Simulation summary

HfGeS3 (Pnma, No. 62) was studied in r²SCAN+rVV10, where its unit cell volume (20 atoms) equals 459.6 Å³.
Within r2SCAN meta-GGA, AlBeNi3Si5 (P3m1, No. 156) is found to have a unit cell volume of 128.3 Å³ and a number of formula units Z of 1.